Calculated properties

With r2SCAN+rVV10, we obtain for the tetragonal TeO2(101)/foordite SnNb2O6(001) interface a work of separation (WoS) of 0.676 J m-2, a shortest film–substrate distance of 1.97 Å and an interface dipole potential of -1.06 eV.
With r2SCAN+rVV10, we obtain for the Sn(100)/rock salt-structured LiF(001) interface (remark: this method failed a lab check: a work of adhesion's change between two substrates) an interfacial cleavage energy of 0.29 J m-2, an adhesion work (no more than twice the surface energy of the metal) of 0.29 J m-2 and a wetting angle of 121 deg.
Calculations on Pt(111) on TaN(11−20) (ε-TaN structure) with r2SCAN+rVV10 (remark: this method failed its lab check) yield an interfacial cleavage energy of 2.43 J m-2, an adhesion work (no more than twice the surface energy of the metal) of 2.43 J m-2 and a wetting angle of 81 deg.
Calculations on the cubic Cs2TeBr6(111)/tetragonal Bi2O2Se(101) interface with r2SCAN+rVV10 yield a work of separation (WoS) of 0.36 J m-2, a shortest film–substrate distance of 3.05 Å and an interface dipole potential of -0.03 eV.
Calculations on I-42d CuInS2(110) on Pnnm InS(100) with r2SCAN+rVV10 yield a work of separation (WoS) of 0.47 J m-2, a shortest film–substrate distance of 2.27 Å and an interface dipole potential of -0.26 eV.
Calculations on I41/amd Sn(110) on I4/m Nb4N5(100) with r2SCAN+rVV10 yield a work of separation (WoS) of 1.41 J m-2, a shortest film–substrate distance of 2.90 Å and a ΔΦ (Sn relative to Nb4N5) of 1.39 eV.
With r2SCAN+rVV10, we obtain for the CuAu-type NbIr(110)/tetragonal SrTiN2(001) interface (remark: this method failed a lab check: work of separation) a work of separation (WoS) of 2.81 J m-2.
Calculations on the orthorhombic Nb2B3(010)/cubic CrN(100) interface with r2SCAN+rVV10 (remark: this method failed a lab check: work of separation) yield a work of separation (WoS) of 4.03 J m-2.
With r2SCAN+rVV10, we obtain for the Mo(110)/antifluorite-structured Na2O(111) interface (remark: this method failed a lab check: a work of adhesion's change between two substrates) an interfacial cleavage energy of 0.58 J m-2, an adhesion work (no more than twice the surface energy of the metal) of 0.58 J m-2 and a wetting angle of 146 deg.
With r2SCAN+rVV10, we obtain for the orthorhombic Tl2BeF4(001)/orthorhombic Bi2S3(100) interface a work of separation (WoS) of 0.298 J m-2, a shortest film–substrate distance of 2.72 Å and an interface dipole potential of -0.434 eV.
With r2SCAN+rVV10, we obtain for the tetragonal CdZnTe2(100) [zincblende (110)]/anti-K2NiF4-type Ca4Bi2O(001) interface a work of separation (WoS) of 0.410 J m-2, a shortest film–substrate distance of 3.00 Å and an interface dipole potential of 0.761 eV.
With r2SCAN+rVV10, we obtain for Sn(100) on KTaO3(110) (cubic perovskite structure) (remark: this method failed a lab check: a work of adhesion's change between two substrates) an interfacial cleavage energy of 0.52 J m-2, an adhesion work (no more than twice the surface energy of the metal) of 0.52 J m-2 and a wetting angle of 97 deg.